Simulation summary

r²SCAN run on (10-10)-oriented CaAl2Ge2 surface in P-3m1, no. 164, terminated by AlGe over AlGe finished: work function Φ = 5.2 eV